Calculated properties

Calculations on CrGeSe3 in R-3 with r²SCAN+SOC yield a spin magnetization μ₀M of 0.31 T.
With PBEsol, we obtain for the beryllium zinc telluride BeZn2Te3 in Cmc21 a heat of formation of -0.38 eV atom⁻¹.
With r²SCAN+rVV10 with HSE06 band edges, we obtain for a SrAg5 (0001) (P6/mmm) contact on GaSe (0001) (P63/mmc) (remark: this method failed a lab check: a barrier's change between two metals on one substrate) an E_c − E_F at the interface of 0.258 eV and an E_F − E_v at the interface of 1.54 eV.
With r²SCAN+rVV10, we obtain for Rb6Br2Cl3F in C2/m a d_NN(Rb–F) of 2.98 Å, a d_NN(Rb–Cl) of 3.20 Å and a d_NN(Rb–Br) of 3.30 Å.
With HSE06, we obtain for the cesium palladium gold oxide Cs2PdAuO4 in Amm2 a largest sphere-integrated Pd moment magnitude of 0.39 Bohr magnetons and a largest sphere-integrated O moment magnitude of 0.25 Bohr magnetons.
With PBEsol, we obtain for the Al-Nb-Ga compound Al4NbGa3 in I4/mmm (on the lattice of Zr4NbGa3) a calculated bandgap energy of 0.00 eV.
With vdW-DF2, we obtain for Yb4As2O in I4/mmm an electron effective mass m* of 0.24 m0.
With r²SCAN+rVV10, we obtain for the francium rubidium sodium antimonide FrRbNaSb in P-3m1 an n-type DOS effective mass of 0.15 m0, a CB effective density of states at 300 K of 1.4e+18 cm⁻³, an energy offset of the second conduction band from the first of 1.76 eV, a m_h* of 3.2 m0, a m*_DOS,h of 7.3 m0 and a N_v at 300 K of 4.9e+20 cm⁻³.
With r2SCAN, we obtain for BiScTeO6 in P-31c (at 600 K) an upper cut-off frequency enclosing 50% of the integrated spectral thermal conductivity κ(ω) for 100 nm grains of 76 cm^-1 and an upper cut-off frequency enclosing 90% of the integrated spectral thermal conductivity κ(ω) for 100 nm grains of 455 cm^-1.
With r²SCAN+SOC, we obtain for the Ti-Ni-Pd compound Ti2Ni9Pd in P4/mmm a spin magnetization μ₀M of 0.18 T.
With r2SCAN, we obtain for chalcopyrite GaAlAs2 in I-42d (temperature: 300) a max. principal κ_L (300 K, BTE, r2SCAN) of 39.82 W m⁻¹ K⁻¹, a r2SCAN-BTE orientationally averaged lattice thermal conductivity at 300 K in the isotopically pure limit of 40.14 W m⁻¹ K⁻¹, a τ_4ph⁻¹/τ_tot⁻¹ for heat-carrying modes (r2SCAN-BTE, T = 300 K) of 8.7 %, a Λ_50 at 300 K (phonon BTE, r2SCAN) of 394.5 nm, a κ_ph,a (300 K, r2SCAN BTE) of 39.82 W m⁻¹ K⁻¹ and a r2SCAN lattice thermal conductivity κ_L in the b direction at 300 K from the phonon Boltzmann equation of 39.82 W m⁻¹ K⁻¹. Experimentally, Al0.5Ga0.5As (alloy, F-43m) has a thermal conductivity of 11 W/(m K) (alloy).
With r2SCAN, we obtain for the Sc-Pt-Ag-In compound Sc4PtAg2In in R-3m a 3d-projected electron count per Sc site in the occupied bands of 1.8, a mean energy of the filled scandium 3d states measured from the Fermi level of -2.04 eV, a 5d-projected electron count per Pt site in the occupied bands of 9.0, a mean energy of the filled platinum 5d states measured from the Fermi level of -3.81 eV, a 4d-projected electron count per Ag site in the occupied bands of 9.7 and a mean energy of the filled silver 4d states measured from the Fermi level of -5.42 eV.
Calculations on Sr on Hf's site next to Ta on Hf's site in HfO2 in Pca21 with r2SCAN yield a binding energy E_b (Sr_{Hf}^{-2} + Ta_{Hf}^{+1} → (Sr_{Hf}-Ta_{Hf})^{-1}, isolated defects minus complex) of 0.52 eV and a binding energy E_b (Sr_{Hf}^{-2} + Ta_{Hf}^{0} → (Sr_{Hf}-Ta_{Hf})^{-2}, isolated defects minus complex) of 0.22 eV.
With r2SCAN, we obtain for BaLa9Ge2S8 in Pmma a crystallographic density D_x of 5.43 g cm⁻³, an energy relative to competing phases of 14 meV per atom, a cohesive energy (E_coh) of 5.61 eV atom⁻¹ and a DOS at E_F of 0.39 per eV per atom.
Calculations on Ti4Sb2N in Pbam with r2SCAN yield a heat of formation of -0.89 eV atom⁻¹.
Calculations on the calcium copper iridium oxide CaCu3Ir4O12 in Im-3 with r2SCAN yield a Fermi-level density of states g(E_F) in the presence of SOC of 0.48 per eV per atom and a cohesive energy per atom with spin-orbit coupling (SOC) of 4.77 eV atom⁻¹.